DFT results

Calculations on β'-Mo9O26 with r2SCAN+U yield an average net Bader charge per Mo atom of 2.86 e and an average net Bader charge per O atom of -0.99 e. Calculations on ordered AgGa0.25Al1.75 (P-3m1) with DFT (r2SCAN) yield an average net Bader charge per Ag atom of -0.79 e, an average net Bader charge per Ga atom of -0.79 e and an average net Bader charge per Al atom of 0.57 e. Calculations on CaLa2H8 (Immm) with DFT (r2SCAN) yield an average net Bader charge per Ca atom of 1.52 e, an average net Bader charge per La atom of 1.84 e and an average net Bader charge per H atom of -0.65 e. With r2SCAN+rVV10, we obtain for Ba3Pa2PuAs6 (C2/m) an average net Bader charge per Ba atom of 1.28 e, an average net Bader charge per Pa atom of 1.90 e, an average net Bader charge per Pu atom of 1.54 e and an average net Bader charge per As atom of -1.53 e. With DFT (r2SCAN), we obtain for La2YMgC (P4/mmm) an average net Bader charge per La atom of 1.08 e, an average net Bader charge per Y atom of 1.28 e, an average net Bader charge per Mg atom of -1.27 e and an average net Bader charge per C atom of -2.18 e. With DFT (r2SCAN), we obtain for Gd(OH)Se (P21/m) an average net Bader charge per Gd atom of 2.04 e, an average net Bader charge per O atom of -1.34 e, an average net Bader charge per H atom of 0.59 e and an average net Bader charge per Se atom of -1.29 e. Calculations on NbPt5Cu (P4/mmm) with DFT (r2SCAN) yield an average net Bader charge per Nb atom of 1.78 e, an average net Bader charge per Pt atom of -0.42 e and an average net Bader charge per Cu atom of 0.32 e. With r2SCAN+U, we obtain for Na3V(CO3)(PO4) (P21/m) an average net Bader charge per Na atom of 0.89 e, an average net Bader charge per V atom of 1.55 e, an average net Bader charge per C atom of 2.33 e, an average net Bader charge per P atom of 3.87 e and an average net Bader charge per O atom of -1.49 e. With DFT (r2SCAN), we obtain for Mg2ZnIn8 (P4/mmm) an average net Bader charge per Mg atom of 1.43 e, an average net Bader charge per Zn atom of -0.15 e and an average net Bader charge per In atom of -0.34 e. With DFT (r2SCAN), we obtain for La3ZnAl3 (C2/m) an average net Bader charge per La atom of 1.18 e, an average net Bader charge per Zn atom of -1.06 e and an average net Bader charge per Al atom of -0.83 e. Calculations on Ca3In12Ga (P4/mmm) with DFT (r2SCAN) yield an average net Bader charge per Ca atom of 1.30 e, an average net Bader charge per In atom of -0.31 e and an average net Bader charge per Ga atom of -0.14 e. With DFT (r2SCAN), we obtain for ordered Ba0.5Ca0.5TiN2 (P4mm) an average net Bader charge per Ba atom of 1.37 e, an average net Bader charge per Ca atom of 1.53 e, an average net Bader charge per Ti atom of 1.97 e and an average net Bader charge per N atom of -1.71 e. Calculations on V2W2Cr (C2/m) with DFT (r2SCAN) yield an average net Bader charge per V atom of 0.67 e, an average net Bader charge per W atom of -0.69 e and an average net Bader charge per Cr atom of 0.05 e. With r2SCAN+rVV10, we obtain for C10H18N2O2 (P-1) an average net Bader charge per C atom of 0.14 e, an average net Bader charge per H atom of 0.09 e, an average net Bader charge per O atom of -0.79 e and an average net Bader charge per N atom of -0.73 e. Calculations on Ti2FeB2 (P4/mbm) with DFT (r2SCAN) yield an average net Bader charge per Ti atom of 1.49 e, an average net Bader charge per Fe atom of -0.38 e and an average net Bader charge per B atom of -1.30 e. Calculations on RbOsO3 (P63/mmc) with DFT (r2SCAN) yield an average net Bader charge per Rb atom of 0.90 e, an average net Bader charge per Os atom of 2.16 e and an average net Bader charge per O atom of -1.02 e.